DFT results

## rhombohedral Li3Y3MnS8 (R-3m)
r²SCAN results
distance to the next valence band of its spin: 0.00 eV